| Crystal | Symmetry | Functional | Result |
|---|---|---|---|
| Sr₂Cu₃O₄Cl₂ | #139 | r2SCAN+U | magnetisation 0.062 T |
| LaVSe4 | P-1 | r2SCAN+rVV10 | electron mass within layers 1.5 m_e; electron density of states mass 3.6 m_e; effective density of conduction states at 300 K 1.7e+20 per cm³; distance to the next conduction band 0.19 eV; hole mass 1.2 m_e; hole mass within layers 1.0 m_e |
| ScAlGe₂ | #123 | r2SCAN meta-GGA | plasma frequency 7.78 eV; rms Fermi velocity 9.85 ×10⁵ m/s; resistivity times mean free path 8.59 ×10⁻¹⁶ Ω m²; lowest plasma frequency 7.25 eV; highest plasma frequency 8.04 eV; resistivity times mean free path along best axis 8.16 ×10⁻¹⁶ Ω m² |
| cubic cesium perchlorate | #216 | r2SCAN meta-GGA | field gradient Vzz (Cs) 0.00 ×10²¹ V/m²; field gradient Vzz (Cl) 0.00 ×10²¹ V/m²; field gradient Vzz (O) 19.5 ×10²¹ V/m²; field gradient's asymmetry (O) 0.00; quadrupole coupling size (O) 12.0 MHz; highest NQR line (O) 3.61 MHz |